DFT results

formula	symmetry	method	abs. cross section per particle volume (small sphere in water, 400–700 nm) [μm²/μm³]	abs. cross section per particle volume (small sphere in water, 700–1350 nm) [μm²/μm³]
Y2CuIn8	P4/mmm	r2SCAN meta-GGA	12	3.5
Bi4La3Rh3	I-43d	r2SCAN+rVV10	15	7.5
CaIr2Zn4	I4/mmm	r2SCAN meta-GGA	26	6.0
Cd4KSb3	R-3m	r2SCAN+rVV10	8.0	3.0
CoIr2Pd	R-3m	r2SCAN meta-GGA	10	1.9
Sc5Sn2Ge2	Cmce	r2SCAN meta-GGA	15	6.3
IrPtRuTa	Pmmm	r2SCAN meta-GGA	6.1	3.4
Ga3Ti4	P63/m	r2SCAN meta-GGA	12	4.5
ScPd2Ga2	Pmmn	r2SCAN meta-GGA	21	5.8
ZrRhPdIn	F-43m	r2SCAN meta-GGA	12	9.2